Computed values

Q: What does DFT (r2SCAN) give for iridium-193 Mössbauer spectra of IrTe2 [C2/m]?
A: The mean isomer shift δ with respect to metallic iridium is -0.68 mm/s.

Q: What does r²SCAN+rVV10 give for Cr2Te2IBr [Pmm2]?
A: The magnetization is 0.42 T and the spin polarisation at the Fermi level is 65 %.

Task: estimate the r²SCAN+rVV10 and r²SCAN result for TeSe2 [P1].
Answer: square of the largest thickness-shear coupling factor k 42.6 %, max. e31,f (clamped film) 1.30 C m⁻² and largest energy harvesting figure of merit e_31,f²/ε 7.4 GPa

Q: What does DFT (r2SCAN) give for V2NiP3 [C2/m]?
A: The first-neighbor distance r(Ni–P) is 2.27 Å and the first-neighbor distance r(V–P) is 2.34 Å.

Q: What does DFT (r2SCAN) give for Pd2Ga2Al [P-3m1] (remark: without LO-TO splitting)?
A: The highest Γ-point phonon frequency is 303 cm^-1.

Q: What does r²SCAN+rVV10 give for C11H14N2O2 [C2/c]?
A: The stiffness matrix element C11 is 27.5 GPa, the stiffness matrix element C12 is 12.1 GPa, the stiffness matrix element C13 is 7.3 GPa, the stiffness matrix element C22 is 25.3 GPa, the stiffness matrix element C23 is 9.9 GPa and the stiffness matrix element C33 is 30.1 GPa.

Q: What does r²SCAN+U give for Mg3VO4 [P2/c] (calculated at 300 K)?
A: The lattice contribution to the thermal conductivity along a within one grain of size 100 nm is 14 W m-1 K-1, the lattice thermal conductivity κ_L of an individual 100 nm crystallite along the b axis is 13 W m-1 K-1 and the intragrain lattice thermal conductivity along c for a grain size of 100 nm is 15 W m-1 K-1.

Q: What does hybrid DFT (HSE06) give for CaCo2BP [I4mm] (remark: doubtful: it includes the strain energy of another functional's geometry)?
A: The ΔE_f is -0.40 eV per atom.

Task: estimate the r²SCAN+SOC result for electron carriers in chalcopyrite BeGeP2 (remark: The undoped crystal's own electrons and holes change the coefficient by 10 μV/K or more up to 10¹⁸ per cm³ at 900 K, and the second set's often at heavier doping and lower temperature too. Those values hang on the gap, and on giving electrons and holes the same relaxation time. r2SCAN usually makes a gap too narrow. HSE06 gives these bands a gap of 1.58 eV).
Answer: absolute Seebeck coefficient S(T = 300 K) at doping level N = 1e+18 cm⁻³ -430 uV/K, absolute Seebeck coefficient S(T = 300 K) at doping level N = 1e+19 cm⁻³ -240 uV/K, absolute Seebeck coefficient S(T = 300 K) at doping level N = 1e+20 cm⁻³ -94 uV/K and absolute Seebeck coefficient S(T = 300 K) at doping level N = 1e+21 cm⁻³ -37 uV/K

Task: estimate the r²SCAN+rVV10 result for C3H5N5O6 [P-1].
Answer: K_0 21 GPa

Q: What does r²SCAN+rVV10 shifted to the HSE06 gap give for KSnSb [P6_3mc]?
A: The calculated onset energy in excess of the band gap E_g is 0.57 eV, the direct absorption onset at α = 10 μm⁻¹ is 2.01 eV, the linear absorption coefficient (direct transitions, 589 nm) is 19 per μm and the maximum theoretical PV efficiency for a 0.5-micrometer-thick absorber (direct absorption only) is 19.1 %.

Task: estimate the DFT (r2SCAN) result for Cu3CrS4 [P-43m] (calculated at 300 K).
Answer: cubic anharmonic force as a percentage of the harmonic force at classical thermal displacements 21, four-phonon scattering as a percentage of all scattering of heat-carrying phonons 17 and percentage of κ_lat carried by phonon coherences 1

Q: What does DFT (r2SCAN) give for YZnGe [P-6m2]?
A: The electronic density of states at the Fermi level N(E_F) is 0.38 per eV per atom.

Q: What does PBE+D3 give for ilmenite CoTiO3 (remark: D3 may have made this false)?
A: The ΔE_f is -2.10 eV per atom.
As measured, it has a formation enthalpy of -291.5 kcal/mol (298 K).

Q: What does PET-OMat-S (machine-learned potential) give for NaAlS2 [R3m]?
A: The lowest optical phonon frequency at Γ (imaginary shown as negative) is 123.9 cm^-1.

Task: estimate the HSE06+SOC result for holes in Sb2TeSe2 [R-3m].
Answer: absolute Seebeck coefficient S(T = 600 K) at doping level N = 1e+18 cm⁻³ 555 uV/K, absolute Seebeck coefficient S(T = 600 K) at doping level N = 1e+19 cm⁻³ 417 uV/K, absolute Seebeck coefficient S(T = 600 K) at doping level N = 1e+20 cm⁻³ 238 uV/K and absolute Seebeck coefficient S(T = 600 K) at doping level N = 1e+21 cm⁻³ 78 uV/K

Q: What does DFT (PBEsol) give for UPtIn [P-62m] (ε_biax = +4.5% in the (10-10) plane, all other strains zero)?
A: The net magnetization is 0.78 μB per atom.
In the lab, unstrained UPtIn (Fe2P type, P-62m) shows a saturation moment per atom of 0.0833 μB (polycrystal, 4.2 K, spontaneous moment).

Q: What does HSE06+D3(BJ) give for NbTe2H [R3m]?
A: The calculated E_g is 1.15 eV.

Task: estimate the r²SCAN+rVV10 result for needle-like SrHfSe3 [Pnma].
Answer: Hf 5d electron count per atom (filled states) 2.7, Se 4p electron count per atom (filled states) 4.9 and occupied Se 4p band center relative to the valence band maximum -2.12 eV

Q: What does DFT (r2SCAN) give for CaLa3In2 [Pmma]?
A: The La–La nearest-neighbor distance is 3.17 Å, the first-neighbor distance r(La–In) is 3.22 Å and the Ca–Ca nearest-neighbor distance is 3.54 Å.

Task: estimate the DFT (r2SCAN) result for AgSb [C2/m].
Answer: imaginary part of the interband dielectric function at 3 eV 16 and imaginary part of the interband dielectric function at 5 eV 6.5

Q: What does DFT (r2SCAN) give for SrNiRhP2 [I-4m2]?
A: The unscreened Drude plasma frequency ħω_p is 4.58 eV, the minimum unscreened plasma energy over polarizations is 3.28 eV, the lowest plasmon frequency is 16.30 eV, the negative of the ratio of the real to the imaginary part of the permittivity at 633 nm is 0.33, the solar-weighted absorptance of an optically thick sample is 45 % and the visible transmittance T_vis at a film thickness of 10 nm is 50 %.

Task: estimate the DFT (r2SCAN) result for β-Be(OH)2 (remark: signs depend on the cell's orientation).
Answer: purely electronic Pockels coefficient r63 0.28 pm/V, purely electronic Pockels coefficient r41 0.28 pm/V and purely electronic Pockels coefficient r52 0.28 pm/V

Task: estimate the DFT (r2SCAN) result for Pd5InAl4 [P4/mmm].
Answer: lightness in the CIE L*a*b* color space 70, CIELAB a* 22, CIELAB b* (+ yellow, − blue) 6 and CIE 1976 a,b chroma 23